First-principles data

* TiAl2 on diamond(110): r2SCAN with HSE06 band edges (remark: this method failed its lab check) n-type Schottky barrier height 4.23 eV, p-type Schottky barrier height 1.07 eV
* ScSi/Cd2SeTe (110) Schottky junction: r2SCAN with HSE06 band edges (remark: this method failed a lab check: a barrier's change between two contacts on one III–V crystal; this method failed a lab check: a barrier's change between two nitrides or other such compounds on Si or Ge) n-type Schottky barrier height 0.0916 eV, p-type Schottky barrier height 1.00 eV
* CrSb (10-10) (P63/mmc)/BeO (10-10) (P63mc) interface: r2SCAN+rVV10 with HSE06 band edges (remark: this method failed a lab check: a barrier's change between two metals on one substrate) n-type Schottky barrier height 6.27 eV, p-type Schottky barrier height 3.32 eV
* Zr (0001) (P63/mmc)/IrAs3 (110) (Im-3) interface: r2SCAN+rVV10 with HSE06 band edges (remark: this method failed a lab check: a barrier's change between two metals on one substrate) n-type Schottky barrier height 0.875 eV, p-type Schottky barrier height -0.146 eV
* Ta3Au on GaAs(110): r2SCAN with HSE06 band edges (remark: this method failed its lab check) n-type Schottky barrier height 0.53 eV, p-type Schottky barrier height 0.70 eV
* Er on AlGaSb2(001): r2SCAN with HSE06 band edges (remark: this method failed a lab check: a barrier's change between two contacts on one III–V crystal; this method failed a lab check: a barrier's change between two nitrides or other such compounds on Si or Ge; 4f levels left out) n-type Schottky barrier height -0.01 eV, p-type Schottky barrier height 0.86 eV
* Pt2Ge/Si (111) Schottky junction: r2SCAN with HSE06 band edges n-type Schottky barrier height 1.00 eV, p-type Schottky barrier height 0.116 eV
* MnAs (10-11) (P63/mmc)/NaLuS2 (0001) (R-3m) interface: r2SCAN+rVV10 with HSE06 band edges (remark: this method failed a lab check: a barrier's change between two metals on one substrate) n-type Schottky barrier height 0.873 eV, p-type Schottky barrier height 2.37 eV
* Ti2Ga/Ge (110) Schottky junction: r2SCAN with HSE06 band edges (remark: this method failed its lab check) n-type Schottky barrier height 0.48 eV, p-type Schottky barrier height 0.17 eV
* ErSi on Si(110): r2SCAN with HSE06 band edges (remark: this method failed its lab check; 4f levels left out) n-type Schottky barrier height 0.51 eV, p-type Schottky barrier height 0.61 eV [experiment: ErSi on Si: Schottky barrier for electrons = 0.28 eV (film, to inversion layer on p-type Si), Schottky barrier for holes = 0.84 eV (p-type substrate)]
* ScSi/diamond (100) Schottky junction: r2SCAN with HSE06 band edges (remark: this method failed its lab check) n-type Schottky barrier height 3.83 eV, p-type Schottky barrier height 1.47 eV
* Ni (111) (Fm-3m)/BP (111)B (F-43m) interface: r2SCAN+rVV10 with HSE06 band edges (remark: this method failed a lab check: a barrier's change between two metals on one substrate) n-type Schottky barrier height 0.918 eV, p-type Schottky barrier height 1.03 eV
* Ag (111) (Fm-3m)/K2S (111) (Fm-3m) interface: r2SCAN+rVV10 with HSE06 band edges (remark: this method failed a lab check: a barrier's change between two metals on one substrate) n-type Schottky barrier height 2.33 eV, p-type Schottky barrier height 1.03 eV
* Ti2GaC (0001) (P63/mmc)/MgSb2O6 (101) (P42/mnm) interface: r2SCAN+rVV10 with HSE06 band edges (remark: this method failed a lab check: a barrier's change between two metals on one substrate) n-type Schottky barrier height -0.222 eV, p-type Schottky barrier height 3.49 eV
* CoSi on InGaAs2(001): r2SCAN with HSE06 band edges (remark: this method failed a lab check: a barrier's change between two contacts on one III–V crystal; this method failed a lab check: a barrier's change between two nitrides or other such compounds on Si or Ge) n-type Schottky barrier height -0.0207 eV, p-type Schottky barrier height 0.540 eV
* SnO monolayer contacted by HfN (100): r2SCAN+rVV10 with HSE06 band edges (remark: this method failed a lab check: a barrier's change between two contacts, against spectra) n-type Schottky barrier height 1.33 eV, p-type Schottky barrier height 2.65 eV
* Al on GaN(000-1): r2SCAN with HSE06 band edges (remark: this method failed its lab check) n-type Schottky barrier height 0.52 eV, p-type Schottky barrier height 2.63 eV [experiment: Al on GaN: Schottky barrier for electrons = 0.8 eV (chemically cleaned, air-exposed surface, SXPS), Schottky barrier for holes = 2.5 eV (chemically cleaned, air-exposed surface, SXPS)]
* VNi2Ga/AlN (10-10) Schottky junction: r2SCAN with HSE06 band edges (remark: this method failed its lab check) n-type Schottky barrier height 3.00 eV, p-type Schottky barrier height 2.61 eV
* TaS2 (0001) (P63/mmc)/SrTe (100) (Fm-3m) interface: r2SCAN+rVV10 with HSE06 band edges (remark: this method failed a lab check: a barrier's change between two metals on one substrate) n-type Schottky barrier height 2.17 eV, p-type Schottky barrier height 0.03 eV
* amorphous Zr0.7Zn0.3O1.24N0.31 on 4H-SiC: r2SCAN with hybrid band edges (remark: a learned potential made the glass; this method failed a lab check: barrier for electrons) ΔEc (Zr0.7Zn0.3O1.24N0.31 relative to 4H-SiC) -0.022 eV
* ZrN (100) (Fm-3m)/SrSi6N8 (100) (Imm2) interface: r2SCAN+rVV10 with HSE06 band edges (remark: this method failed a lab check: a barrier's change between two metals on one substrate) n-type Schottky barrier height 1.22 eV, p-type Schottky barrier height 3.22 eV
* Sc0.8Y0.2O1.5 on Si: r2SCAN with hybrid band edges (remark: a learned potential made the glass; this method failed its lab check) ΔEc (Sc0.8Y0.2O1.5 relative to Si) 1.715 eV, ΔEv (Si relative to Sc0.8Y0.2O1.5) 3.122 eV
* R-3m PtCoO2(0001) on P21/c Ba2Bi2O5(100): r2SCAN+rVV10 with HSE06 band edges (remark: this method failed a lab check: a barrier's change between two metals on one substrate) n-type Schottky barrier height 1.37 eV, p-type Schottky barrier height 1.36 eV
* TiAlN2 (001) (P4/mmm) [rock salt (100)]/HgCdTe2 (001) (P-4m2) [zincblende (100)] interface: r2SCAN+rVV10 with HSE06 band edges (remark: this method failed a lab check: a barrier's change between two metals on one substrate) n-type Schottky barrier height -0.38 eV, p-type Schottky barrier height 0.81 eV
* Tl (0001) on corundum-structured Al2O3 (01−12): r2SCAN+rVV10 with HSE06 band edges n-type Schottky barrier height 3.70 eV
* Cu3Sn (001) (Pmmn)/CaZn2As2 (10-11) (P-3m1) interface: r2SCAN+rVV10 with HSE06 band edges (remark: this method failed a lab check: a barrier's change between two metals on one substrate) n-type Schottky barrier height 1.12 eV, p-type Schottky barrier height 0.10 eV
* YCu2 on 3C-SiC(110): r2SCAN with HSE06 band edges (remark: this method failed its lab check) n-type Schottky barrier height 0.83 eV, p-type Schottky barrier height 1.39 eV
* Ta (110) (Im-3m)/InSb (110) (F-43m) interface: r2SCAN+rVV10 with HSE06 band edges (remark: this method failed a lab check: a barrier's change between two metals on one substrate) n-type Schottky barrier height -0.493 eV, p-type Schottky barrier height 0.581 eV
* ThGe (100) (Fm-3m)/LaAsTe (101) (Pnma) interface: r2SCAN+rVV10 with HSE06 band edges (remark: this method failed a lab check: a barrier's change between two metals on one substrate) n-type Schottky barrier height 0.12 eV
* TiC (100) (Fm-3m)/HgCdTe2 (001) (P-4m2) [zincblende (100)] interface: r2SCAN+rVV10 with HSE06 band edges (remark: this method failed a lab check: a barrier's change between two metals on one substrate) n-type Schottky barrier height 0.15 eV, p-type Schottky barrier height 0.28 eV
* Nb/c-BN (110) Schottky junction: r2SCAN with HSE06 band edges (remark: this method failed its lab check) n-type Schottky barrier height 3.07 eV, p-type Schottky barrier height 2.71 eV
* Rh2P (111) (Fm-3m)/Lu2Si2O7 (110) (C2/m) interface: r2SCAN+rVV10 with HSE06 band edges (remark: this method failed a lab check: a barrier's change between two metals on one substrate) n-type Schottky barrier height 2.61 eV, p-type Schottky barrier height 4.11 eV